sodium silver chloride (Na2AgCl3) in I4/mmm, (100) facet, d_slab = 7.8 Å by AM05 → E_surf 0.29 J/m2
C15H11F3N2O2Pd in Cc by r²SCAN + SOC → spin splitting of the valence band 32 meV, valence-band linear Rashba/Dresselhaus spin-splitting coefficient 0.39 eV Å, conduction-band spin splitting Δ_c 0.00 meV
ordered GaAs0.4Sb0.6 in R-3m by MACE-MPA-0 (machine-learned potential) → lowest zone-centre optic mode frequency (negative when imaginary) 39.02 cm⁻¹
TiRu/gallium arsenide (100) by DFT-r2SCAN → interfacial energy per unit area (γ_int) 1.21 J/m2